Simulation summary

tetragonal Ta3TiCr2Pt2 (I4mm) by DFT (r2SCAN) -> cell volume (Z = 2) 246.4 Å³
orthorhombic WRu2Pt (Cmcm) by DFT (PBEsol) -> unit cell volume 226.4 Å³, number of atoms in the cell 16
cubic MgHgAl4O8 (F-43m) by DFT (PBEsol) -> volume of the unit cell 573.2 Å³, number of atoms in the cell 56
Co3FeS8 (R-3) by DFT (r2SCAN) -> volume of the conventional unit cell (hexagonal axes, 36 atoms) 498.2 Å³
tetragonal KNa2PO4 (I-42m) by DFT (PBEsol) -> volume of the unit cell (16 atoms) 223.2 Å³, volume per atom 13.95 Å³
RbS3Br (R3m) by DFT (r2SCAN) -> unit cell volume (hexagonal axes, Z = 3) 504.8 Å³
orthorhombic Ag2Al (Cmmm) by SCAN+rVV10 (remark: doubtful: it relaxed to a cell whose proportions differ from the given one's by over 8%) -> cell volume (12 atoms) 192.1 Å³
orthorhombic Zn2In (Cmcm) by vdW-DF3-opt1 -> unit-cell volume (Z = 4) 220.0 Å³
tetragonal Cs2PdI2Br4 (I4/mmm) by DFT (PBEsol) -> cell volume V (18 atoms) 617.5 Å³
SnO (Cmc21) by vdW-DF -> unit cell volume 338.0 Å³, number of atoms in the cell 16
Li3HfZr2Se6 (P-31m) by DFT (r2SCAN) -> volume of the unit cell 241.3 Å³, number of formula units Z 1
tetragonal Sr3HfO5 (I4/mcm) by r2SCANh -> unit cell volume (36 atoms) 576.7 Å³, volume per atom 16.02 Å³
monoclinic SmO(OH) (P21) by DFT (r2SCAN) -> unit cell volume 95.84 Å³, number of formula units Z 2, volume per atom 11.98 Å³
rhombohedral Sn3Te4 (R-3m) by rev-vdW-DF2 -> unit cell volume (hexagonal axes, Z = 3) 671.6 Å³
orthorhombic LiBaLaTe3 (Cmcm) by r2SCAN+rVV10 -> unit cell volume (Z = 4) 826.8 Å³
orthorhombic Mg2Zn2S3Se (Amm2) by optB88-vdW -> cell volume V 366.4 Å³, number of formula units Z 2
trigonal ReV2S2Se4 (P3m1) by r2SCAN+rVV10 -> volume of the conventional unit cell 183.1 Å³, number of atoms in the cell 9
Sr3BiF4 (P4/mmm) by DFT (r2SCAN) -> volume of the unit cell 167.7 Å³, number of atoms in the cell 8, volume per atom 20.96 Å³
orthorhombic Ca2NiO4 (Pbam) by DFT (r2SCAN) -> unit cell volume (Z = 2) 161.7 Å³
cubic titanium diselenide (Fd-3m) by DFT (r2SCAN) -> volume of the conventional unit cell 1084 Å³, number of atoms in the cell 48, volume per atom 22.58 Å³
MnTiF6 (Fm-3m) by DFT (PBEsol) -> cell volume 493.4 Å³, number of atoms in the cell 32
monoclinic GaAl3P2NAs (Pm) by DFT (PBEsol) -> unit-cell volume 144.0 Å³, number of formula units Z 1
trigonal Nb2CoCuSn2 (P3m1) by DFT (PBEsol) -> volume of the conventional unit cell (6 atoms) 98.62 Å³, volume per atom 16.44 Å³
Ag15PbZnGa8Al7Se32 (P-4) by HSEsol -> unit cell volume 1562 Å³, number of atoms in the cell 64